Formula  Symmetry  System  Method  Result
Sn₂Pb₃MgSe₆  P3m1  sheared by +5.4% between the [112̄0] and [11̄00] axes  N12  total energy per atom referenced to zero strain 5.442 meV per atom; τ_shear 1.160 GPa
InAuNi  Imma  +1% [010] uniaxial strain  MACE-MPA-0 (machine-learned potential)  total energy per atom referenced to zero strain 0.353 meV per atom; uniaxial stress σ (positive in tension) 0.598 GPa